First-principles data

Q: What does r2SCAN give for Ga₄Mg₇La₃ (C2/m, no. 12)?
A: The cell volume (Z = 2) is 668.9 Å³.

Q: What does PBEsol give for CdHg4Se5 (I-4m2)?
A: The unit-cell volume is 590.8 Å³ and the number of atoms in the cell is 20.

Q: What does PET-OMAD-S (machine-learned potential) give for CuPt-ordered GaInAs₂?
A: The conventional cell volume (hexagonal axes, 12 atoms) is 306.1 Å³.

Q: What does r2SCAN give for Zr₃Ge₄ (Cmcm, no. 63)?
A: The unit cell volume is 526.3 Å³ and the number of formula units Z is 4.

Task: estimate the GFN1-xTB (tight binding) result for Ge₃Si (P3̄m1, no. 164).
Answer: volume of the unit cell (8 atoms) 189.8 Å³

Task: estimate the RPBE result for Tl₂Te (C2/c, no. 15) (remark: it relaxed far from the starting structure).
Answer: volume of the conventional unit cell (132 atoms) 5486 Å³

Q: What does r²SCAN+rVV10 give for Bi₃AsTe₃ (P2₁/m, no. 11)?
A: The cell volume is 467.9 Å³ and the number of atoms in the cell is 14.

Task: estimate the r2SCAN result for GdReB2 (Pnma).
Answer: volume of the conventional unit cell 205.1 Å³ and number of atoms in the cell 16

Task: estimate the PBEsol result for KRbS (F4̄3m, no. 216).
Answer: unit cell volume 422.6 Å³, number of formula units Z 4 and volume per atom 35.21 Å³

Q: What does PBE give for Cd2SSe (P3m1)?
A: The volume of the conventional unit cell (4 atoms) is 113.4 Å³.

Q: What does SevenNet-l3i5 (machine-learned potential) give for corundum-type Ti₂O₃ (R3̄c, no. 167)?
A: The cell volume V (hexagonal axes) is 316.5 Å³ and the number of atoms in the cell is 30.

Task: estimate the PET-OMAD-S (machine-learned potential) result for Sn₂Pb₂S₂TeSe (P4/mmm, no. 123).
Answer: cell volume 220.1 Å³, number of formula units Z 1 and volume per atom 27.51 Å³

Q: What does r²SCANh give for WNb₅Li₅O₁₈ (P3, no. 143)?
A: The unit-cell volume is 314.1 Å³ and the number of atoms in the cell is 29.

Task: estimate the r²SCAN0 result for BiSbTeSe₂ (R3m, no. 160).
Answer: conventional cell volume (hexagonal axes, Z = 3) 459.3 Å³

Q: What does r2SCAN give for PtZr₃B₃ (P2/m, no. 10)?
A: The volume of the unit cell is 385.3 Å³ and the number of formula units Z is 4.

Task: estimate the TM result for Ni₂CoSi₆ (P3̄m1, no. 164).
Answer: unit cell volume (Z = 1) 113.4 Å³

Q: What does r²SCAN-L give for LiRbO₂ (P6₃/mmc, no. 194)?
A: The unit cell volume is 111.7 Å³ and the number of formula units Z is 2.

Q: What does r²SCAN+U give for FeMgO₃ (R3, no. 146)?
A: The conventional cell volume (hexagonal axes, 30 atoms) is 294.0 Å³.

Task: estimate the SCAN result for LiTaRuGe (F-43m).
Answer: cell volume (Z = 4) 220.1 Å³ and volume per atom 13.75 Å³

Q: What does r2SCAN give for Ag2CdSiSe2S2 (C2)?
A: The unit cell volume (Z = 2) is 381.1 Å³.

Task: estimate the PBE result for osbornite (TiN).
Answer: unit cell volume (8 atoms) 76.65 Å³ and volume per atom 9.581 Å³

Q: What does r²SCAN+D3(BJ) give for SnZr₂HfTe₈ (P2/m, no. 10)?
A: The cell volume is 380.1 Å³ and the number of atoms in the cell is 12.

Task: estimate the r2SCAN result for Al₂RhSi₂ (C2/m, no. 12).
Answer: unit-cell volume (Z = 4) 307.4 Å³

Q: What does HISS give for VTaC₂ (P4/mmm, no. 123)?
A: The cell volume V is 39.55 Å³ and the number of formula units Z is 1.